Task: estimate the r2SCAN+rVV10 result for Ba3Te2 (space group R-3m).
Answer: E_form -1.63 eV per atom

Q: What does G0W0 with spin-orbit coupling give for AlSb (aluminum antimonide) (space group F-43m)?
A: The calculated band gap is 1.82 eV.
When it is measured, the band gap is 1.58 eV (sphalerite, 300 K, indirect).

Task: estimate the r2SCAN+U result for the (100) face of BiMnO(AsO4) (space group P-1) (top layer BiO, then O, from the bulk band edges).
Answer: CBM depth below vacuum 2.29 eV

Q: What does r2SCAN+rVV10 with HSE06 band edges give for Fm-3m Au(111) on P4/nmm CaHCl(001) (remark: this method failed a lab check: a barrier's change between two metals on one substrate)?
A: The n-type barrier height is 2.33 eV and the p-type barrier height is 2.60 eV.

Q: What does r2SCAN meta-GGA give for Cu11V6O26 (space group P-1) (at 300 K)?
A: The third- to second-order force ratio F3/F2 in percent at classical thermal displacements is 17, the % of heat-carrying phonon scattering from 4ph processes is 13 and the wave-like tunneling share of κL in percent is 31.

Task: estimate the r2SCAN+U result for Bi2NiMnO6 (space group P21/c).
Answer: bismuth 6s occupation number per atom 1.8, centroid of the occupied Bi 6s PDOS (E_VBM = 0) -8.64 eV, bismuth 6p occupation number per atom 1.3, centroid of the occupied Bi 6p PDOS (E_VBM = 0) -4.29 eV, nickel 3d occupation number per atom 8.2 and centroid of the occupied Ni 3d PDOS (E_VBM = 0) -3.43 eV

Q: What does GGA-PBEsol give for Ta2VRu (space group P4/mmm)?
A: The E_form is -0.30 eV per atom.

Q: What does r2SCAN with HSE06 band edges give for a Mn dopant on a Li site (MnLi) in beta-lithium phosphate (space group Pmn21) (site 4b at 0.25 0.33 0.5, in the growth that favours it most) (remark: further charges may be stable)?
A: The formation energy in the -3 charge state with the Fermi level at the valence band maximum is 24.93 eV.

Q: What does r2SCAN+rVV10 with HSE06 band edges give for a Hg-site vacancy (VHg) in HgIn4As4Se (space group R3m) (in the growth that favours it most)?
A: The formation energy (EF = Eg/2) is 2.00 eV.

Task: estimate the r2SCAN meta-GGA result for L21 TbPd2Sn.
Answer: free-carrier plasma energy without interband screening 4.45 eV, lowest-energy plasmon 12.90 eV, plasmonic quality factor −ε1/ε2 at 633 nm 0.39, solar absorptance of an opaque sample 44 %, fraction of daylight transmitted by a 10-nm-thick film 41 % and mean interband ε″ (800–2500 nm) 32

Q: What does r2SCAN meta-GGA give for CaLaPdZn (space group Amm2) (remark: metallic, and in good metals electrons carry most of the heat)?
A: The electronic thermal conductivity κe at 300 K estimated using the Wiedemann-Franz law is 11 W/(m K), the B/G ratio is 3.53, the speed of longitudinal sound waves is 3.43 km s⁻¹, the sound velocity vT (shear mode) is 1.56 km s⁻¹, the average sound speed v_avg is 1.76 km s⁻¹, the θD is 177 K and the minimum phonon thermal conductivity is 0.42 W/(m K).

Q: What does r2SCAN+rVV10 with HSE06 band edges give for Fm-3m CaF2(111) on Pnma SrGd2O4(001) (remark: 4f levels left out)?
A: The valence band lineup (CaF2 measured from SrGd2O4) is -3.33 eV and the conduction band lineup (CaF2 measured from SrGd2O4) is 1.08 eV.

Task: estimate the r2SCAN meta-GGA result for Mg2Rh4In2B (space group I4/mmm).
Answer: main component Vzz of the EFG tensor at Mg -1.16 ×10²¹ V/m², quadrupole asymmetry parameter for magnesium 0.00, magnitude of CQ(Mg) 5.59 MHz, maximum magnesium nuclear quadrupole resonance (NQR) frequency 1.68 MHz, main component Vzz of the EFG tensor at Rh 6.66 ×10²¹ V/m² and quadrupole asymmetry parameter for rhodium 0.03

Q: What does r2SCAN meta-GGA give for MnNi2Pt (space group P4/mmm)?
A: The magnetization M is 1.36 Bohr magnetons per atom.

Q: What does M11-L give for YMoN3 (space group Ama2) (+1.5% biaxial strain in the (010) plane)?
A: The calculated minimum vertical band gap is 1.751 eV.

Task: estimate the r2SCAN+U result for La5V2O12 (space group C2).
Answer: lanthanum 5d occupation number per atom 1.1, centroid of the occupied La 5d PDOS (E_VBM = 0) -3.15 eV, lanthanum 4f occupation number per atom 0.2, centroid of the occupied La 4f PDOS (E_VBM = 0) -2.21 eV, vanadium 3d occupation number per atom 2.9 and centroid of the occupied V 3d PDOS (E_VBM = 0) -4.14 eV